{"formula": "tetragonal FeAlN2", "sg": "P-4m2, #115", "xc": "hybrid HSE06, Reuss's bound at 300 K", "Reuss bulk modulus at 300 K by HSE06 [GPa]": 190.6}